Within r2SCAN meta-GGA, monoclinic Li2 O3 Pb1 [#15] is found to have an average QTAIM charge of Li of 0.91 e, an average QTAIM charge of Pb of 2.05 e and an average QTAIM charge of O of -1.29 e.

Within DFT (PBEsol), a neutral Rh-on-Ni antisite defect in orthorhombic Hf1 Ir1 Ni1 Rh1 [#47] (32-atom cell) is found to have a density of states within about 0.4 eV of the Fermi energy of 0.838 states/eV per atom.

Within HSE06 hybrid DFT, orthorhombic Ge1 Ni1 Ru1 Si1 Sr1 [#20] is found to have an aggregate compressional wave velocity V$_P$ of 5.129 km/s, a transverse sound velocity v$_t$ of the polycrystalline aggregate of 3.161 km/s and an elastic Debye temperature θ$_D$ of 397.4 K.

alpha-Zn$_3$V$_2$O$_8$ was studied in r2SCAN+D4, where its crystal density equals 4.96 g cm⁻³ and its formation energy with respect to competing phases equals -11 meV/atom. Experiment gives it a density of 5000 kg/m³.

Within r2SCAN + SOC, tetragonal Cr1 Ir2 Si1 [#139] is found to have a local orbital moment on Cr for spin quantisation along the c axis of 0.042 μ_B and a m$_L$(Cr) with spins along the a direction of 0.077 μ_B.

Within r2SCAN meta-GGA, tetragonal Ca1 Ni1 Pt1 Si2 [#119] is found to have a Drude plasma energy ħΩ_p of 4.95 eV, an rms electron group velocity at E$_F$ of 5.32 ×10⁵ m/s, a λ × ρ$_0$ of 11.3 ×10⁻¹⁶ Ω m², a minimum unscreened plasma frequency of 4.88 eV, a max. plasma freq. of 4.99 eV and a best-axis ρλ of 10.4 ×10⁻¹⁶ Ω m².

Within r2SCAN meta-GGA, hexagonal Be2 Hf1 [#191] is found to have a volume of 13.1 Å3/atom.

Within r2SCAN meta-GGA, rhombohedral Ba6 Br1 N1 Sn2 [#148] is found to have a bulk modulus B of 28 GPa.

Within r2SCAN and r2SCAN+rVV10, orthorhombic Au2 Ge1 S4 Sr1 [#23] (remark: signs depend on the cell's orientation) is found to have an ionic Pockels tensor component r$_{41}$^ion of 2.67 pm/V, an ionic Pockels tensor component r$_{52}$^ion of 0.21 pm/V and an ionic Pockels tensor component r$_{63}$^ion of -0.33 pm/V.

Within r2SCAN meta-GGA, B4TeO8 [C2/c] (at 300 K) is found to have a third-order anharmonic force in classically sampled thermal configurations as a percent of the harmonic force of 10, a 100 × τ$_{4ph}$⁻¹/τ$_{total}$⁻¹ for heat-carrying modes of 5 and a percent of lattice heat conduction due to interband phonon tunneling of 5.

Within PBEsol+DMFT, monoclinic S3 Se3 Ti2 V1 [#8] is found to have a maximum PM-phase persistent d-shell moment of 0.811 μ_B, a largest equal-time local magnetic moment of any d shell of 1.890 μ_B and a quasiparticle mass enhancement of 1.707.

Nb2Pd3Se8 [Pbam] was studied in r2SCAN meta-GGA, where its effective LO phonon energy ħω_LO equals 18 meV.

Within r2SCAN+rVV10, cubic Al1 As4 In3 [#215] is found to have a (V$_{xx}$ − V$_{yy}$)/V$_{zz}$ at the As site of 0.00, a magnitude of e²qQ/h at the As site of 15.8 MHz and a max. NQR freq. (As) of 7.91 MHz.

rhombohedral In2 Te6 Zn3 [#146] was studied in HSE06 + SOC, where its intrinsic Seebeck coefficient at 900 K with DOS scattering equals -678 μV K⁻¹.

Within r2SCAN meta-GGA, monoclinic Au3 Ca2 Zn2 [#12] is found to have an interband ε$_2$ at 0.5 eV of 78, an interband ε$_2$ at 0.75 eV of 50, an interband ε$_2$ at 1 eV of 29, an interband ε$_2$ at 1.25 eV of 20, an interband ε$_2$ at 1.5 eV of 19 and an interband ε$_2$ at 2 eV of 13.

tetragonal Au1 Bi5 Sr8 [#82] was studied in r2SCAN+rVV10, where its bulk modulus B equals 32 GPa.